Computed values

Within r²SCAN+rVV10, the V(110)–zinc blende-structured SiC(110) interface (remark: this method failed its lab check) is found to have a separation work of 4.57 J m-2, a metal–substrate work of adhesion Wa (not exceeding 2σ_metal) of 4.57 J m-2 and a θc of 56 deg.

Within r²SCAN+rVV10, P63/mmc BN(0001) on R-3m CdCN2(01-12) is found to have an ideal work of separation (W_sep) of 0.40 J m-2, a smallest cross-interface atomic separation of 2.90 angstrom and an interface dipole potential of -0.40 eV.